First-principles data

At the PBE level, LaSeI (P21/c) shows a cell volume V of 425.9 Å³ and a number of atoms in the cell of 12.
At the SevenNet-l3i5 (machine-learned potential) level, STO (R3m, No. 160) shows a cell volume (hexagonal axes) of 185.5 Å³, a number of formula units Z of 3 and a volume per atom of 12.37 Å³.
According to HSE06, Cd₃PbS₂Te₂ (Pm, No. 6) has a conventional cell volume (8 atoms) of 252.5 Å³.
At the PBEsol level, Cs2RbTaS2Se2 (Fmm2) shows a conventional cell volume (32 atoms) of 1166 Å³ and a volume per atom of 36.44 Å³.
At the MS2 level, MgAl (Fd3̄m, No. 227) shows a volume of the unit cell of 610.7 Å³, a number of atoms in the cell of 32 and a volume per atom of 19.08 Å³.
According to r2SCAN+rVV10, Ga₂Sn₂O₃ (P6₃/mmc, No. 194) has a unit cell volume of 220.1 Å³ and a number of formula units Z of 2.
At the PBE+D3(BJ) level, CuBiSCl₂ (Cmcm, No. 63) shows a unit cell volume (20 atoms) of 426.0 Å³.
According to r2SCAN, Ba₃SrAm₂Ir₂O₁₂ (P4̄, No. 81) has a unit cell volume of 293.0 Å³ and a number of formula units Z of 1.